r²SCAN predicts that the (103) surface of anti-K2NiF4-type Ca4P2O (a half-occupied layer of Ca termination above P) has a surface energy of 0.94 J/m².
r2SCAN+U and HSE06 gives InCrO3 (Pnma) a band center of the strongest IR absorption of 456 cm-1, an IR intensity of the most intense mode of 743 km/mol, a total intensity of the IR-active modes of 4081 km/mol and a highest longitudinal-optic (LO) polar mode frequency of 736 cm-1.